Computed values

- Ca-Pd-Ga-Al compound Ca2PdGa3Al4 (space group P-4m2, no. 115): r²SCAN convex hull distance ΔE_hull 78 meV/atom, cohesive energy (E_coh) 3.61 eV/atom, density of states at the Fermi energy 0.27 per eV per atom, Sommerfeld parameter γ from the bare DOS at EF 6.5 mJ/(mol K²), crystallographic density Dx 4.30 g/cc
- Cs3CeTh2Se6 (space group C2/m): r²SCAN+rVV10 convex hull distance ΔE_hull 22 meV/atom, cohesive energy (E_coh) 4.82 eV/atom, density of states at the Fermi energy 0.72 per eV per atom, Sommerfeld parameter γ from the bare DOS at EF 20.5 mJ/(mol K²), crystallographic density Dx 6.05 g/cc, DFT+SOC formation energy -1.858 eV/atom
- barium rhodium arsenide BaRhAs2 (space group Cmcm, no. 63): r²SCAN convex hull distance ΔE_hull 50 meV/atom, cohesive energy (E_coh) 4.23 eV/atom, density of states at the Fermi energy 0.45 per eV per atom, Sommerfeld parameter γ from the bare DOS at EF 4.20 mJ/(mol K²), crystallographic density Dx 7.08 g/cc
- yttrium iridium telluride Y4IrTe (space group Pnma, no. 62): r²SCAN convex hull distance ΔE_hull 21 meV/atom, cohesive energy (E_coh) 5.23 eV/atom, density of states at the Fermi energy 0.68 per eV per atom, Sommerfeld parameter γ from the bare DOS at EF 9.66 mJ/(mol K²), crystallographic density Dx 7.01 g/cc, DFT+SOC formation energy -0.911 eV/atom
- yttrium cobalt boride YCoB4 (space group I4/mmm, no. 139): r²SCAN convex hull distance ΔE_hull 0.0 meV/atom, density of states at the Fermi energy 0.22 per eV per atom, Sommerfeld parameter γ from the bare DOS at EF 3.12 mJ/(mol K²), crystallographic density Dx 5.32 g/cc
- Sc-Zn-Al compound ScZn2Al2 (space group I4/mmm, no. 139): r²SCAN convex hull distance ΔE_hull 57 meV/atom, cohesive energy (E_coh) 3.15 eV/atom, density of states at the Fermi energy 0.26 per eV per atom, Sommerfeld parameter γ from the bare DOS at EF 3.05 mJ/(mol K²), crystallographic density Dx 4.48 g/cc
- Sc-Ir-Cu compound Sc2IrCu (space group P4/mmm, no. 123): r²SCAN convex hull distance ΔE_hull 35 meV/atom, cohesive energy (E_coh) 5.47 eV/atom, density of states at the Fermi energy 0.48 per eV per atom, Sommerfeld parameter γ from the bare DOS at EF 4.52 mJ/(mol K²), crystallographic density Dx 8.55 g/cc, DFT+SOC formation energy -0.697 eV/atom
- ordered Sr0.5Ca0.5Au3 (space group Pm-3, no. 200): r²SCAN convex hull distance ΔE_hull 104 meV/atom, cohesive energy (E_coh) 3.58 eV/atom, density of states at the Fermi energy 0.29 per eV per atom, Sommerfeld parameter γ from the bare DOS at EF 2.72 mJ/(mol K²), crystallographic density Dx 12.76 g/cc, DFT+SOC formation energy -0.499 eV/atom
- Zr-Cu-Ga compound Zr3Cu2Ga4 (space group C2/m, no. 12): r²SCAN convex hull distance ΔE_hull 3 meV/atom, cohesive energy (E_coh) 4.59 eV/atom, density of states at the Fermi energy 0.38 per eV per atom, Sommerfeld parameter γ from the bare DOS at EF 8.01 mJ/(mol K²), crystallographic density Dx 7.46 g/cc
- yttrium iron ruthenium boride YFeRuB2 (space group I-4m2, no. 119): r²SCAN convex hull distance ΔE_hull 94 meV/atom, cohesive energy (E_coh) 5.92 eV/atom, density of states at the Fermi energy 0.48 per eV per atom, Sommerfeld parameter γ from the bare DOS at EF 5.60 mJ/(mol K²), crystallographic density Dx 6.82 g/cc
- Y-Sc-In compound Y3ScIn4 (space group P4/mmm, no. 123): r²SCAN convex hull distance ΔE_hull 27 meV/atom, cohesive energy (E_coh) 3.83 eV/atom, density of states at the Fermi energy 0.51 per eV per atom, Sommerfeld parameter γ from the bare DOS at EF 9.52 mJ/(mol K²), crystallographic density Dx 6.30 g/cc
- PrGeSi (space group Imma, no. 74): r²SCAN convex hull distance ΔE_hull 47 meV/atom, density of states at the Fermi energy 0.37 per eV per atom, Sommerfeld parameter γ from the bare DOS at EF 2.61 mJ/(mol K²), crystallographic density Dx 6.00 g/cc
- Ni9Zn2Sb (space group P4/mmm): r²SCAN convex hull distance ΔE_hull 21 meV/atom, cohesive energy (E_coh) 4.05 eV/atom, density of states at the Fermi energy 0.57 per eV per atom, Sommerfeld parameter γ from the bare DOS at EF 16.0 mJ/(mol K²), crystallographic density Dx 9.36 g/cc, DFT+SOC formation energy -0.106 eV/atom
- calcium gallium nitride Ca4Ga2N (space group I41/amd, no. 141): r²SCAN convex hull distance ΔE_hull 5 meV/atom, cohesive energy (E_coh) 3.38 eV/atom, density of states at the Fermi energy 0.29 per eV per atom, Sommerfeld parameter γ from the bare DOS at EF 4.76 mJ/(mol K²), crystallographic density Dx 3.24 g/cc
- Ba-Pd-Cu compound Ba2Pd5Cu5 (space group Pmmm, no. 47): r²SCAN convex hull distance ΔE_hull 73 meV/atom, cohesive energy (E_coh) 3.96 eV/atom, density of states at the Fermi energy 0.27 per eV per atom, Sommerfeld parameter γ from the bare DOS at EF 7.6 mJ/(mol K²), crystallographic density Dx 8.70 g/cc
- Ni3Pt (space group Pmm2): r²SCAN convex hull distance ΔE_hull 81 meV/atom, cohesive energy (E_coh) 4.92 eV/atom, density of states at the Fermi energy 1.19 per eV per atom, Sommerfeld parameter γ from the bare DOS at EF 11.24 mJ/(mol K²), crystallographic density Dx 12.84 g/cc, DFT+SOC formation energy -0.009 eV/atom
- KTi5S8 (space group C2/m): r²SCAN convex hull distance ΔE_hull 2 meV/atom, cohesive energy (E_coh) 5.08 eV/atom, density of states at the Fermi energy 0.35 per eV per atom, Sommerfeld parameter γ from the bare DOS at EF 11.5 mJ/(mol K²), crystallographic density Dx 3.36 g/cc
- Ca4CuZn (space group P4/mmm): r²SCAN convex hull distance ΔE_hull 40 meV/atom, cohesive energy (E_coh) 2.37 eV/atom, density of states at the Fermi energy 0.74 per eV per atom, Sommerfeld parameter γ from the bare DOS at EF 10.50 mJ/(mol K²), crystallographic density Dx 2.72 g/cc
- Ca2Zn2Ga (space group Immm): r²SCAN convex hull distance ΔE_hull 24 meV/atom, cohesive energy (E_coh) 2.37 eV/atom, density of states at the Fermi energy 0.38 per eV per atom, Sommerfeld parameter γ from the bare DOS at EF 4.50 mJ/(mol K²), crystallographic density Dx 4.19 g/cc
- silver palladium selenide AgPdSe3 (space group C2/m, no. 12): r²SCAN convex hull distance ΔE_hull 60 meV/atom, cohesive energy (E_coh) 3.09 eV/atom, density of states at the Fermi energy 0.35 per eV per atom, Sommerfeld parameter γ from the bare DOS at EF 4.05 mJ/(mol K²), crystallographic density Dx 6.84 g/cc
- Sr-Mg-Sn compound SrMgSn2 (space group P4/mmm, no. 123): r²SCAN convex hull distance ΔE_hull 166 meV/atom, cohesive energy (E_coh) 2.88 eV/atom, density of states at the Fermi energy 0.38 per eV per atom, Sommerfeld parameter γ from the bare DOS at EF 3.56 mJ/(mol K²), crystallographic density Dx 5.26 g/cc, DFT+SOC formation energy -0.378 eV/atom
- rubidium yttrium gold telluride RbYAuTe3 (space group Cmcm, no. 63): r²SCAN+rVV10 convex hull distance ΔE_hull 65 meV/atom, cohesive energy (E_coh) 3.82 eV/atom, density of states at the Fermi energy 0.47 per eV per atom, Sommerfeld parameter γ from the bare DOS at EF 6.60 mJ/(mol K²), crystallographic density Dx 6.32 g/cc, DFT+SOC formation energy -1.071 eV/atom
- YPd2GeSi (space group P4/nmm, no. 129): r²SCAN convex hull distance ΔE_hull 44 meV/atom, cohesive energy (E_coh) 5.04 eV/atom, density of states at the Fermi energy 0.49 per eV per atom, Sommerfeld parameter γ from the bare DOS at EF 5.70 mJ/(mol K²), crystallographic density Dx 7.54 g/cc
- Ca-Pd-Cu compound Ca2PdCu (space group P21/m, no. 11): r²SCAN convex hull distance ΔE_hull 8 meV/atom, cohesive energy (E_coh) 3.47 eV/atom, density of states at the Fermi energy 0.37 per eV per atom, Sommerfeld parameter γ from the bare DOS at EF 3.48 mJ/(mol K²), crystallographic density Dx 4.42 g/cc